First-principles data

According to r²SCAN+U+rVV10, calcium manganese bromide (CaMn5Br12) (C2/m) has an energy above hull of 7 meV/atom and a density of 4.23 g/cm³.

At the DFT-r2SCAN level, magnesium tin selenide (Mg5Sn3Se8) (R-3m) shows a mean electron mass of 0.23 electron masses.